r²SCAN gives Y$_2$RhSn$_4$ in Amm2, #38 a ρλ product along the least favorable axis of 39.2 ×10⁻¹⁶ Ω m².

r²SCAN gives WNi4Pt4 in I4/mmm a ρλ product along the least favorable axis of 11.5 ×10⁻¹⁶ Ω m² and a degree of spin polarization of the current of 12 %.

r2SCAN+rVV10 gives Rb8Ru3O8 in C2/m a ρλ product along the least favorable axis of 609 ×10⁻¹⁶ Ω m² and a degree of spin polarization of the current of -100 %.

r²SCAN predicts that Ag$_4$Au$_3$Ga$_2$ in C2/m, #12 has a ρλ product along the least favorable axis of 14.3 ×10⁻¹⁶ Ω m².

r²SCAN predicts that SrPd$_2$Zn$_3$ in Cmcm, #63 has a ρλ product along the least favorable axis of 39.0 ×10⁻¹⁶ Ω m².

r2SCAN+rVV10 gives La$_6$RhSb$_2$ in P$\bar{6}$2m, #189 a ρλ product along the least favorable axis of 39.3 ×10⁻¹⁶ Ω m² and a degree of spin polarization of the current of 5 %.

r²SCAN predicts that Mg$_8$IrPt$_2$ in C2/m, #12 has a ρλ product along the least favorable axis of 19.3 ×10⁻¹⁶ Ω m².

r²SCAN predicts that Pt₂AuTe₃ in P-3m1, #164 has a ρλ product along the least favorable axis of 35.4 ×10⁻¹⁶ Ω m².

r2SCAN+U predicts that BiMn7O12 in C2/m has a ρλ product along the least favorable axis of 62.0 ×10⁻¹⁶ Ω m² and a degree of spin polarization of the current of 100 %.

r²SCAN predicts that CaIr2P in I41/amd has a ρλ product along the least favorable axis of 58.3 ×10⁻¹⁶ Ω m².

r²SCAN gives Ni2In-type MnFeGe in P63/mmc a ρλ product along the least favorable axis of 11.5 ×10⁻¹⁶ Ω m² and a degree of spin polarization of the current of 50 %.

r²SCAN predicts that Mg$_2$NiZn in Imm2, #44 has a ρλ product along the least favorable axis of 12.8 ×10⁻¹⁶ Ω m².

r²SCAN predicts that ThCr2Si2-type SrPd$_2$Sb$_2$ has a ρλ product along the least favorable axis of 18.3 ×10⁻¹⁶ Ω m².

r2SCAN+rVV10 predicts that PdSeS in P3m1 has a ρλ product along the least favorable axis of 21.0 ×10⁻¹⁶ Ω m².

r²SCAN gives TiFeNi$_2$ in P4/mmm, #123 a ρλ product along the least favorable axis of 17.4 ×10⁻¹⁶ Ω m² and a degree of spin polarization of the current of -42 %.

r²SCAN predicts that YMg$_4$Pt in Pmma, #51 has a ρλ product along the least favorable axis of 30.5 ×10⁻¹⁶ Ω m².